First-principles data

r2SCAN+U gives F<sub>7</sub>O<sub>5</sub>V<sub>4</sub> (P1) an elastic constant (C45) of 4.1 GPa, an elastic constant (C46) of 2.0 GPa and an elastic constant (C56) of -19.3 GPa.
r²SCAN predicts that BaP<sub>3</sub>Pt<sub>3</sub> (Pm-3n) (remark: elastically unstable) has an elastic constant (C11) of 128 GPa, an elastic constant (C12) of 113 GPa and an elastic constant (C44) of -23.2 GPa.
r²SCAN gives ordered LaIn<sub>0.5</sub>Al<sub>2.5</sub> (Amm2) an elastic constant (C44) of 17.7 GPa, an elastic constant (C55) of 63.6 GPa and an elastic constant (C66) of 58.8 GPa.
r²SCAN predicts that AuBa<sub>4</sub> (Pm-3m) has an elastic constant (C11) of 25.8 GPa, an elastic constant (C12) of 9.1 GPa and an elastic constant (C44) of 7.5 GPa.
r²SCAN predicts that CuZnMo2O8 (P1) has an elastic constant (C44) of 31.0 GPa, an elastic constant (C55) of 24.8 GPa, an elastic constant (C66) of 27.8 GPa, an elastic constant (C14) of 8.2 GPa, an elastic constant (C15) of 3.0 GPa and an elastic constant (C16) of 9.4 GPa.
r2SCAN+U gives FeNa<sub>4</sub>O<sub>3</sub> (Cc) an elastic constant (C44) of 21.6 GPa, an elastic constant (C55) of 25.7 GPa, an elastic constant (C66) of 25.3 GPa, an elastic constant (C15) of 12.1 GPa, an elastic constant (C25) of 3.1 GPa and an elastic constant (C35) of -0.7 GPa.
r²SCAN predicts that AlLaO<sub>8</sub>P<sub>2</sub> (P-3) has an elastic constant (C15) of 3.5 GPa.
r²SCAN gives YbSi2 (P6/mmm) an elastic constant (C11) of 155 GPa, an elastic constant (C12) of 113 GPa, an elastic constant (C13) of 29.5 GPa, an elastic constant (C33) of 111 GPa and an elastic constant (C44) of 62.3 GPa.